Calculated properties

Within r2SCAN with HSE06 band edges, Ru3Hf on amorphous Al2O3 (remark: a learned potential made the glass; doubtful) is found to have a p-type barrier height of 4.00 eV.